{"compound": "Ag2NiGeS4", "space_group": "P1", "method": "DFT-r2SCAN", "paramagnetic Curie temperature θp [K]": -54}
{"compound": "Sc₅Si₆Y₅", "space_group": "#38", "method": "DFT-r2SCAN", "paramagnetic Curie temperature θp [K]": 14}
{"compound": "Ag₃F₈Fe", "space_group": "#1", "method": "r2SCAN+U", "paramagnetic Curie temperature θp [K]": -19}